Simulation summary

We ran r²SCAN+U on Co₂O₃F (Cmcm) and found that its volume is 9.1 Å³/atom.
When SrSnWO₆ (P312) is calculated with HSE06 hybrid DFT, the lowest optical phonon at the zone centre (negative if imaginary) is 75.17 cm⁻¹.
When NaSr₂LuSi₂O₈ (P2₁/c) is calculated with r2SCAN meta-GGA, the density is 4.95 g/cm³ and the cohesive energy is 6.18 eV/atom.
We ran r2SCAN meta-GGA on Y₄MgRuCu₂ (R3̄m) and found that its shear modulus is 26.3 GPa, its Young's modulus is 70.0 GPa, its Poisson ratio is 0.33, its density is 5.72 g/cm³, its hydrostatic bulk modulus is 69.8 GPa and its universal anisotropy index is 0.23.
When the (010) surface of KNa2P (Pmmn) (6.4 Å film) is calculated with HSE12, the computed band gap is 1.10 eV.
We ran DFT (PBEsol) on Sc₂In₃Ga₃N₈ (P3m1) and found that its bulk modulus is 153 GPa.
When holes in Ba₂SrB₆O₁₂ (R3̄c) is calculated with HSE06 + spin-orbit coupling, the Seebeck coefficient at 900 K (doping 1e+18 per cm³) is 773 μV/K, the Seebeck coefficient at 900 K (doping 1e+19 per cm³) is 575 μV/K, the Seebeck coefficient at 900 K (doping 1e+20 per cm³) is 376 μV/K and the Seebeck coefficient at 900 K (doping 1e+21 per cm³) is 173 μV/K.
When SmFeGe (P4/nmm) is calculated with PET-OMat-S (machine-learned potential), the volume is 19.3 Å³/atom.
When Sr5Ca6La (Immm) is calculated with r2SCAN meta-GGA, the net magnetic moment is 0.00 μB/atom.
When P-6m2 WC(10-10) on Fm-3m ThP(100) is calculated with r²SCAN+rVV10, the work of separation is 2.65 J/m², the shortest distance across is 2.67 Å and the contact potential is 2.47 eV.
We ran r2SCAN meta-GGA on La₂Ni₄SnP₃ (P4̄m2) and found that its reflectance (450 nm) is 43 %, its reflectance (550 nm) is 45 %, its reflectance (633 nm) is 47 % and its reflectance (650 nm) is 47 %.
When Sc₃Zn₃O (Fd3̄m) is calculated with r2SCAN meta-GGA, the bulk modulus is 111 GPa.